Simulation summary

crystal	space group	theory	result
tetragonal Cu2ZnO4	I4_1/amd	HSE06	volume of the conventional unit cell 312.5 Å³; number of formula units Z 4
CuFePt2F12	P-1	PBEsol	unit cell volume (16 atoms) 195.7 Å³
Li3OCl	R-3m	r2SCAN	cell volume V (hexagonal axes) 379.8 Å³; number of atoms in the cell 30; volume per atom 12.66 Å³
La2YZnTe5	Cmc21	r2SCAN+rVV10	cell volume V (Z = 4) 1099 Å³; volume per atom 30.52 Å³
CsRbMg2Sb2	P4mm	LDA	volume of the unit cell 198.3 Å³; number of atoms in the cell 6
Mg2Ga2Se2S3	P-3m1	r2SCAN	unit cell volume (Z = 1) 197.3 Å³
AlB7N8	Imm2	PBE+D3(BJ)	volume of the conventional unit cell 310.6 Å³; number of atoms in the cell 32
MgBeO2	Pmc21	mBEEF	conventional cell volume 72.88 Å³; number of atoms in the cell 8